When BiK2PrS4 (P2/m) is calculated with hybrid DFT (HSE06) (remark: 4f levels left out), the calculated minimum vertical gap between the valence and conduction bands is 2.92 eV.
We ran hybrid DFT (HSE06) on BaCu2S4 (P42/mnm) and found that its calculated minimum vertical gap between the valence and conduction bands is 1.09 eV and its calculated band gap in the presence of spin-orbit coupling is 0.64 eV.
We ran GW (G0W0@r2SCAN) on Cs3Mo2NaO8 (P-3m1) and found that its calculated minimum vertical gap between the valence and conduction bands is 7.57 eV, its quasiparticle weight at the valence band maximum is 0.76, its renormalisation factor Z at the conduction-band minimum is 0.80, its calculated band gap in the presence of spin-orbit coupling is 7.54 eV and its calculated smallest direct gap including spin–orbit coupling (SOC) is 7.57 eV.
When YScO3 (Ibca) is calculated with DFT (r2SCAN), the calculated minimum vertical gap between the valence and conduction bands is 4.56 eV.
We ran hybrid DFT (HSE06) on K2NaSbSe4 (I-42m) and found that its calculated minimum vertical gap between the valence and conduction bands is 2.28 eV, its calculated band gap in the presence of spin-orbit coupling is 2.22 eV and its calculated smallest direct gap including spin–orbit coupling (SOC) is 2.22 eV.
We ran hybrid DFT (HSE06) on F6H6O2U (C2/m) and found that its calculated minimum vertical gap between the valence and conduction bands is 3.70 eV.
We ran hybrid DFT (HSE06) on C30H14F10 (P-1) and found that its calculated minimum vertical gap between the valence and conduction bands is 2.03 eV and its calculated band gap in the presence of spin-orbit coupling is 1.86 eV.
We ran hybrid DFT (HSE06) on AgCl6CrNa (C2) and found that its calculated minimum vertical gap between the valence and conduction bands is 1.45 eV.